First-principles data

Crystal & Symmetry & Method & Result \\
\hline
triclinic yttrium bismuth rhenium oxide (YBi₂ReO₈) & P-1 & DFT (r2SCAN) & volume of the conventional unit cell (Z = 2) 356.2 Å³ \\
tetragonal Sr₂H₂BrCl & P4mm & rev-vdW-DF2 & volume of the conventional unit cell 124.0 Å³; number of formula units Z 1; volume per atom 20.67 Å³ \\
orthorhombic Ag₂MnGeTe₄ & Pmn2₁ & r2SCAN+rVV10 & volume of the conventional unit cell (Z = 2) 491.2 Å³ \\
monoclinic ordered Sn₀.₅Ge₀.₅O₂ & C2/m & DFT-PBEsol & volume of the conventional unit cell (24 atoms) 318.9 Å³ \\
trigonal Mg₃Pt₂Zn₄ intermetallic & P-3m1 & DFT (r2SCAN) & volume of the conventional unit cell (9 atoms) 136.6 Å³ \\
K2Fe2As2O9 & P-1 & PBE+U & volume of the conventional unit cell (15 atoms) 269.7 Å³ \\
monoclinic chromium selenide (Cr₇Se₈) & C2/m & DFT (r2SCAN) & volume of the conventional unit cell (30 atoms) 589.2 Å³ \\
cubic Ta₄Os₃Cu intermetallic & Im-3m & DFT-PBE & volume of the conventional unit cell (Z = 2) 256.2 Å³ \\
cubic BaPb₃ intermetallic & Pm-3m & DFT (r2SCAN) & volume of the conventional unit cell (Z = 1) 133.4 Å³; volume per atom 33.35 Å³ \\
Pd4AuBi & C2/m & DFT (r2SCAN) & volume of the conventional unit cell (Z = 2) 202.9 Å³; volume per atom 16.91 Å³ \\
yttrium iron garnet (Y₃Fe₅O₁₂) & - & rVV10 & volume of the conventional unit cell 1925 Å³; number of atoms in the cell 160 \\
trigonal ordered InP₀.₅Sb₀.₅ & P3m1 & SevenNet-0 (machine-learned potential) & volume of the conventional unit cell 125.6 Å³; number of atoms in the cell 4; volume per atom 31.41 Å³ \\
Ba3ZrTi2O9 & Amm2 & rigid-ion Morse (force field) & volume of the conventional unit cell 404.0 Å³; number of atoms in the cell 30 \\
monoclinic Ba(BrO₃)₂·H₂O & C2/c & DFT (r2SCAN) & volume of the conventional unit cell 691.7 Å³; number of formula units Z 4 \\
cubic NbPtCuAl intermetallic & F-43m & MACE-MPA-0 (machine-learned potential) & volume of the conventional unit cell 243.5 Å³; number of atoms in the cell 16 \\
beta-cristobalite SiO₂ & Fd-3m & DFT (LDA) & volume of the conventional unit cell 408.5 Å³; number of atoms in the cell 24 \\
Li3Ba4RhP2 & R3m & DFT (r2SCAN) & volume of the conventional unit cell (hexagonal axes) 897.9 Å³; number of formula units Z 3 \\
tetragonal Si₂BP & P-4m2 & hybrid DFT (HSE06) & volume of the conventional unit cell 60.68 Å³; number of formula units Z 1; volume per atom 15.17 Å³ \\
orthorhombic zirconium oxide (Zr₆O) & P222₁ & DFT (r2SCAN) & volume of the conventional unit cell 286.3 Å³; number of atoms in the cell 14 \\
monoclinic CaDy₃WMn₃B₁₆ & Pm & DFT (r2SCAN) & volume of the conventional unit cell 236.4 Å³; number of atoms in the cell 24; volume per atom 9.850 Å³ \\
Pt3Cu4 & R3m & DFT-PBEsol & volume of the conventional unit cell (hexagonal axes, Z = 3) 276.9 Å³; volume per atom 13.18 Å³ \\
rhombohedral sodium iridium sulfide (NaIrS₂) & R-3m & hybrid DFT (HSE06) & volume of the conventional unit cell (hexagonal axes) 212.9 Å³; number of atoms in the cell 12 \\
monoclinic zirconium platinum selenide (ZrPtSe₄) & P2/m & r2SCAN+rVV10 & volume of the conventional unit cell (6 atoms) 141.0 Å³ \\
orthorhombic CoFeCTe & Pmn2₁ & DFT-PBEsol & volume of the conventional unit cell 105.6 Å³; number of atoms in the cell 8 \\